According to a model fitted to full electron-phonon transport (PBEsol, on bands fitted to HSE06's, with spin-orbit coupling), PdSnS [P213] (remark: not converged) has a peak directionally averaged thermoelectric power factor for holes, predicted by a model fit to full matrix elements of 52 μW/(cm K²). According to dielectric-dependent PBE0, InAlAs2 covered by a-MgO (remark: a learned potential made the glass; this method failed its lab check) has a calculated dielectric film band gap (E_g) of 5.660 eV. At the AM05 level, rhombohedral AgAsSe2 [R-3m] shows a formation energy of -0.07 eV atom⁻¹. As measured, AgAsSe2 (phase not stated) has a formation enthalpy of -54.4 kJ/mol (298 K, EMF). At the r²SCAN level, monoclinic PtAu5 [C2/m] shows a formation energy of 0.01 eV atom⁻¹. According to r²SCAN, orthorhombic Ca2Mg2Cu [Ibam] has a Cu 3d PDOS per atom integrated over occupied states of 9.9 and a Cu 3d-band center vs. E_F (occupied states) of -3.11 eV. At the GGA-PBEsol level, cubic LiMgCuSn [F-43m] (cell parameters taken from LiMgPtSn) shows an electron-phonon coupling parameter of 0.246 and an electronic mean free path at T = 300 K of 17.73 nm. According to r²SCAN, Sc2Zn15Ga2 [R-3m] has a compression modulus of 95 GPa. According to SevenNet-l3i5 (machine-learned potential), tetragonal Ir8Ni [I4/mmm] (under biaxial strain of +2% in the (110) plane) has a V/N of 14.4 Å3/atom.